La2Mn2C3 (#12) / r2SCAN+SOC / magnetic anisotropy energy density: 0.55 MJ/m³ / MAE: 0.17 meV per magnetic atom
Sc2NiPdC (#123) / DFT-r2SCAN / scandium 3d density of states at the Fermi energy per eV per scandium atom: 0.46 / nickel 3d density of states at the Fermi energy per eV per nickel atom: 0.57 / palladium 4d density of states at the Fermi energy per eV per palladium atom: 0.10 / carbon 2p density of states at the Fermi energy per eV per carbon atom: 0.25
InSiTe3 (#162), sheet, 3-layer-thick film / DFT (LDA) / computed band gap E_g: 0.5 eV
EuOs2P2 (#139) / DFT-r2SCAN / ΔE_f: -0.8 eV atom⁻¹
rubidium hexafluorobromate (RbBrF6) (#148) / DFT-r2SCAN / volume per atom: 16 Å3/atom
Fe3Ge (#223) / DFT-r2SCAN / bare Drude plasma energy: 4.54 eV / lowest plasmon excitation energy: 19.43 eV / quasi-static Q_LSPR (−ε_1/ε_2) at 633 nm: 0.14 / α_s (opaque sample): 38 % / light transmittance τ_v of a 10 nm layer: 16 % / average imaginary part of the interband relative permittivity (800–2500 nm): 31
Li2PdSi (#131) / DFT-r2SCAN / electrical resistivity of a square nanowire 8 nm wide at 300 K (r2SCAN, with any SOC correction): 33.5 uOhm cm / r2SCAN Drude scattering time τ of electrons at 300 K, including any SOC correction: 19.4 fs / phonon-limited resistivity at 77 K from the Ziman formula (r2SCAN, including any spin-orbit correction): 1.45 uOhm cm / ħω_p (r2SCAN, incl. any SOC correction): 4.57 eV / (1/ρ)(dρ/dT) of the phonon-limited resistivity at 300 K in r2SCAN with any SOC correction: 0.397 % per K / maximum-to-minimum directional resistivity ratio from r2SCAN with any spin-orbit coupling correction: 1.05
calcium magnesium oxide (CaMgO2) (#59) / DFT-r2SCAN / ΔE_hull: 95 meV atom⁻¹ / E_coh: 5.37 eV atom⁻¹ / density ρ: 3.46 g cm⁻³
H-terminated diamond(001)–Zr2Si interface / DFT-r2SCAN / interfacial energy γ: 2.34 J m-2
Cd3BeS4(102) (#121) / r2SCAN+rVV10 / E_surf: 0.6 J m-2
Ba3Ag4In4 (Immm) / DFT-r2SCAN / ΔE_f: -0.4 eV atom⁻¹
TlAg2AsCl6 (#146) / r2SCAN+rVV10 / 6s-projected electron count per Tl site in the occupied bands: 2.0 / occupied Tl 6s band center relative to the valence band maximum: -3.67 eV / 6p-projected electron count per Tl site in the occupied bands: 0.8 / 4d-projected electron count per Ag site in the occupied bands: 9.9 / occupied Ag 4d band center relative to the valence band maximum: -1.91 eV / 4s-projected electron count per As site in the occupied bands: 2.0